Calculated properties

Calculations on Pt2SnTe3 in P-3m1 with r2SCAN+rVV10 yield a unit cell volume (Z = 2) of 295.1 Å³.

With r2SCAN+rVV10, we obtain for AgBe2AlTe4 in I-4 a unit-cell volume (16 atoms) of 415.8 Å³.

Calculations on Sr₄SeO₃ in Pm3̄m, No. 221 with PET-OMAD-S (machine-learned potential) yield a unit-cell volume of 166.2 Å³ and a number of atoms in the cell of 8.

Calculations on Be₁₅MoS₁₆ (beryllium molybdenum sulfide) in I4̄2m, No. 121 with r²SCAN yield a volume of the unit cell (64 atoms) of 960.6 Å³ and a volume per atom of 15.01 Å³.

Calculations on Pb₂Zn₂S₃Se in R3̄m, No. 166 with PBEsol yield a cell volume (hexagonal axes) of 501.6 Å³ and a number of formula units Z of 3.

Calculations on SiGe in I4̄m2, No. 119 with r²SCAN yield a unit cell volume (4 atoms) of 67.65 Å³.

Calculations on RbN3 in P4/mmm with HSE06 yield a unit cell volume (Z = 1) of 80.82 Å³.

With r2SCAN+rVV10, we obtain for Cs₂MgH₄ (cesium magnesium hydride) in I4/mmm, No. 139 a unit-cell volume of 264.7 Å³, a number of formula units Z of 2 and a volume per atom of 18.91 Å³.